formula; space group; functional; result
Rh₃Hf₂Sc₂; R3̄m, No. 166; r²SCAN; resistivity × MFP, worst axis 27.8 ×10⁻¹⁶ Ω m²
ZrPdCuSi2; I-4m2; r²SCAN; resistivity × MFP, worst axis 17.9 ×10⁻¹⁶ Ω m²
IrCo₂; Cm, No. 8; r²SCAN; "resistivity × MFP, worst axis 11.5 ×10⁻¹⁶ Ω m²; spin polarization of the current 15 %"
NaPu5Cl12; C2/m; r2SCAN+rVV10; "resistivity × MFP, worst axis 347 ×10⁻¹⁶ Ω m²; spin polarization of the current 100 %"
In₅Cu; P4/mmm, No. 123; r²SCAN; resistivity × MFP, worst axis 8.81 ×10⁻¹⁶ Ω m²
AlAuPdZr; P6₃mc, No. 186; r²SCAN; resistivity × MFP, worst axis 21.5 ×10⁻¹⁶ Ω m²
Pd₃NiTi₃As₄; Pm, No. 6; r²SCAN; resistivity × MFP, worst axis 198 ×10⁻¹⁶ Ω m²
Rh₂Mg₃Sr; P6/mmm, No. 191; r²SCAN; resistivity × MFP, worst axis 30.4 ×10⁻¹⁶ Ω m²
Al₃InNb₁₂; Pmmm, No. 47; r²SCAN; resistivity × MFP, worst axis 12.8 ×10⁻¹⁶ Ω m²
Sr2Pd4Ga3Bi; P-4m2; r²SCAN; resistivity × MFP, worst axis 42.2 ×10⁻¹⁶ Ω m²
NiNb₄Ge; P4/mcc, No. 124; r²SCAN; resistivity × MFP, worst axis 24.4 ×10⁻¹⁶ Ω m²
Ga₂In₂Pd₇; P1̄, No. 2; r²SCAN; resistivity × MFP, worst axis 19.0 ×10⁻¹⁶ Ω m²
LaNiCu; C2/m; r²SCAN; resistivity × MFP, worst axis 17.7 ×10⁻¹⁶ Ω m²
CuGe2SiP4; I-42m; r²SCAN; resistivity × MFP, worst axis 26.2 ×10⁻¹⁶ Ω m²
CoIr3; C2/m; r²SCAN; resistivity × MFP, worst axis 14.6 ×10⁻¹⁶ Ω m²
IrAlMnO₆; P3̄1c, No. 163; r2SCAN+U; "resistivity × MFP, worst axis 52.6 ×10⁻¹⁶ Ω m²; spin polarization of the current 100 %"
GaRh₄MgSc₂; R3̄m, No. 166; r²SCAN; resistivity × MFP, worst axis 16.1 ×10⁻¹⁶ Ω m²
NiFeV₂; P4/mmm, No. 123; r²SCAN; "resistivity × MFP, worst axis 7.77 ×10⁻¹⁶ Ω m²; spin polarization of the current -21 %"
Zn₂MnSc₈; C2/m, No. 12; r²SCAN; resistivity × MFP, worst axis 64.1 ×10⁻¹⁶ Ω m²
InLaCa; P3m1, No. 156; r²SCAN; resistivity × MFP, worst axis 281 ×10⁻¹⁶ Ω m²
Ga₂La₃Si₂; C2/m, No. 12; r²SCAN; resistivity × MFP, worst axis 44.2 ×10⁻¹⁶ Ω m²
MnBi₂F₁₁; C2/c, No. 15; r2SCAN+U; "resistivity × MFP, worst axis 95.4 ×10⁻¹⁶ Ω m²; spin polarization of the current 0.0 %"
TiNb4V; P-1; r²SCAN; resistivity × MFP, worst axis 11.9 ×10⁻¹⁶ Ω m²
IrCaSb; Pnma, No. 62; r²SCAN; resistivity × MFP, worst axis 25.3 ×10⁻¹⁶ Ω m²
GaV₁₂Si₃; Pmmm, No. 47; r²SCAN; "resistivity × MFP, worst axis 13.4 ×10⁻¹⁶ Ω m²; spin polarization of the current -16 %"
Ta₂C; Pnma, No. 62; r²SCAN; resistivity × MFP, worst axis 40.5 ×10⁻¹⁶ Ω m²
CaLa2Mg2; Cmcm; r²SCAN; "resistivity × MFP, worst axis 39.6 ×10⁻¹⁶ Ω m²; spin polarization of the current -8 %"
VTi₃C₂As₂; P3m1, No. 156; r²SCAN; resistivity × MFP, worst axis 17.3 ×10⁻¹⁶ Ω m²
CaY2Cu4Ga2; C2/m; r²SCAN; resistivity × MFP, worst axis 28.2 ×10⁻¹⁶ Ω m²
Zn₅Sc₃; I4/mmm, No. 139; r²SCAN; resistivity × MFP, worst axis 34.2 ×10⁻¹⁶ Ω m²
GaPdZr₄; I422, No. 97; r²SCAN; resistivity × MFP, worst axis 25.1 ×10⁻¹⁶ Ω m²
TaCrIr2; P4/mmm; r²SCAN; resistivity × MFP, worst axis 22.4 ×10⁻¹⁶ Ω m²